| crystal | space group | system | theory | remark | result |
|---|---|---|---|---|---|
| tetragonal barium tin oxide (Ba4Sn3O10) | #139 | vacant barium site, 4e site at (0, 0, 0.3), most favorable growth conditions for the defect | r2SCAN with HSE06 band edges | further charges may be stable | E_f(q = +2, E_F = E_VBM) 4.05 eV; E_f(q = 0, E_F = E_VBM) 5.04 eV; E_f(q = -1, E_F = E_VBM) 5.09 eV; E_f(q = -2, E_F = E_VBM) 6.13 eV |
| beta-LiAsSe2 | - | magnesium substituting for lithium, growth conditions most conducive to defect formation | r2SCAN with HSE06 band edges | - | E_f(q = +1, E_F = E_VBM) -0.63 eV; E_f(q = 0, E_F = E_VBM) 0.63 eV |
| Ba3MgSb2O9 | P63/mmc | Mg on Ba's site, site 4f at 1/3 2/3 0.09, in the growth that favours it most | r2SCAN with HSE06 band edges | - | E_f(q = +2, E_F = E_VBM) 2.04 eV; E_f(q = +1, E_F = E_VBM) 1.46 eV; E_f(q = 0, E_F = E_VBM) 2.14 eV; E_f(q = -1, E_F = E_VBM) 6.78 eV; E_f(q = -2, E_F = E_VBM) 10.45 eV |
| Cd5SeS4 | R3m | Se on S's site, site 3a at 0 0 0.25, in the growth that favours it most | r2SCAN+rVV10 with HSE06 band edges | - | E_f(q = 0, E_F = E_VBM) 0.03 eV |
| tetragonal barium lanthanum indium oxide (BaLa2In2O7) | #136 | lanthanum antisite on the indium site, growth conditions most conducive to defect formation | r2SCAN with HSE06 band edges | - | E_f(q = 0, E_F = E_VBM) 1.14 eV |
| orthorhombic tantalum platinum selenide (Ta2Pt3Se8) | #55 | vacant tantalum site, growth conditions most conducive to defect formation | r2SCAN with HSE06 band edges | - | E_f(q = +1, E_F = E_VBM) 2.93 eV; E_f(q = 0, E_F = E_VBM) 3.28 eV; E_f(q = -1, E_F = E_VBM) 3.97 eV; E_f(q = -2, E_F = E_VBM) 5.17 eV; E_f(q = -3, E_F = E_VBM) 6.59 eV; E_f(q = -4, E_F = E_VBM) 8.12 eV |
| rhombohedral potassium beryllium phosphide (K4BeP2) | #166 | copper substituting for beryllium, growth conditions most conducive to defect formation | r2SCAN+rVV10 with HSE06 band edges | further charges may be stable | E_f(q = +1, E_F = E_VBM) 0.33 eV; E_f(q = 0, E_F = E_VBM) 0.18 eV; E_f(q = -1, E_F = E_VBM) 1.71 eV |
| β-GeS2 | P21/c | Sb on Ge's site, site 4e at 0.34 0.5 0.7, in the growth that favours it most | r2SCAN+rVV10 with HSE06 band edges | - | E_f(q = +1, E_F = E_VBM) -0.42 eV; E_f(q = 0, E_F = E_VBM) 1.16 eV; E_f(q = -1, E_F = E_VBM) 3.20 eV |